Computed values

According to HSEsol, monoclinic La4N3F3 (No. 10) (-4.5% biaxial strain in the (001) plane) has a theoretical direct band gap of 1.832 eV.

At the HSE06 hybrid DFT level, cubic beryllium carbide Be2C (No. 225) (at 15 GPa) shows a theoretical direct band gap of 5.303 eV.

At the DFT-LDA level, defect chalcopyrite HgAl2S4 shows a theoretical direct band gap of 2.212 eV.

Measurements on unstrained RbI (rocksalt, Fm-3m) find a band gap of 6.1 eV. According to HSE06 hybrid DFT, cubic rubidium iodide RbI (No. 225) (on the lattice of KI) has a theoretical direct band gap of 5.123 eV.